Calculated properties

| formula | symmetry | case | theory | remark | result |
|---|---|---|---|---|---|
| CeCu2Si2 | I4/mmm | - | DFT (r2SCAN) | - | mean imaginary dielectric constant ε₂ due to interband transitions at wavelengths of 800 to 2500 nm 40 |
| o-trizirconium tetranitride | - | holes | r²SCAN + SOC | - | S at carrier concentration 1e+18 cm⁻³ and T = 900 K 654 μV/K; S at carrier concentration 1e+19 cm⁻³ and T = 900 K 459 μV/K; S at carrier concentration 1e+20 cm⁻³ and T = 900 K 268 μV/K; S at carrier concentration 1e+21 cm⁻³ and T = 900 K 117 μV/K |
| PbS3 | #11 | - | r²SCAN and r²SCAN+rVV10 | - | high-frequency dielectric constant 11.7; ionic permittivity 13.0; refractive index 3.43; birefringence magnitude 0.929; R (below E_g) 0.300; electronic polarizability 19.0 Å³ per formula unit |
| Cm4SiS3 | #139 | - | DFT (r2SCAN) | - | calculated E_gap 0.00 eV |
| C12H12Cl3N2Sb | #2 | - | r²SCAN+rVV10 | - | G-modulus 5.9 GPa; modulus of elasticity in tension 15.9 GPa; Poisson's ratio 0.34; ρ 1.95 g cm⁻³; bulk modulus under hydrostatic loading 12.3 GPa; universal anisotropy 11 |
| La4C2Br5 | #71 | - | r²SCAN+rVV10 | metallic, and in good metals electrons carry most of the heat | B/G ratio 1.99; longitudinal sound velocity 3.39 km/s; transverse acoustic velocity 1.86 km/s; v_m 2.08 km/s; T_D 205 K; κ_min 0.44 W m-1 K-1 |
| Ca3SrSiGe | #8 | - | DFT (r2SCAN) | - | electron effective mass m* 0.25 m0 |
| Na2Cu2SnTe4 | C2/m | - | DFT (r2SCAN) | without LO-TO splitting | ω_max(Γ) 181 cm⁻¹ |
| Ge9Si7 | P3m1 | - | DFT (r2SCAN) | - | formation enthalpy 0.02 eV/atom |
| Sc8C3OS3 | #166 | - | DFT (r2SCAN) | - | ħω_p 2.71 eV; v_F,rms 3.48 ×10⁵ m/s; ρλ 26.1 ×10⁻¹⁶ Ω m²; min. plasma freq. 2.31 eV; largest principal value of ω_p 2.89 eV; ρλ product along the best axis 23.1 ×10⁻¹⁶ Ω m² |
| Cd2Mg6S5Te3 | P3m1 | -0.5% biaxial strain in the (0001) plane | TASK | - | hole conductivity effective mass (directional harmonic mean) 0.416 m0 |
| Fe4NiPd2Pt2 | C2/m | - | DFT (r2SCAN) | - | g(E_F) 0.60 per eV per atom |
| SrCo2Ga5 | Immm | - | DFT (r2SCAN) | - | volume 17.4 Å³/atom |
| Fe5Ni7 | C2/m | - | DFT (r2SCAN) | - | net spin moment 1.61 μB per atom |
| BiAgSrBa | #216 | +1.5% biaxial strain in the (111) plane | AM05 | - | volume 34.4 Å³/atom |
| NiTaP | #194 | - | DFT (PBEsol) | - | minimum optical phonon frequency ω_min at the Γ point (imaginary modes negative) 89.78 cm⁻¹; phonon-limited basal-plane resistivity at room temperature 77.03 μΩ cm; phonon-limited electrical resistivity ρ_c at room temperature 88.74 μΩ cm; EPC constant λ 0.377; electron mean free path at room temperature 3.658 nm |